Calculated properties

When HfVCl6 in P-31c is calculated with Boltzmann equation in r2SCAN+U+rVV10 (remark: without scattering by spins), the lattice thermal conductivity in its worst direction at 300 K by the Boltzmann equation in r2SCAN+U is 0.75 W/(m K), the ratio of the lattice thermal conductivity in r2SCAN+U with dispersion forces at 300 K in the best direction to that in the worst is 4.09 and the mean lattice thermal conductivity at 300 K by the Boltzmann equation in r2SCAN+U is 2.29 W/(m K).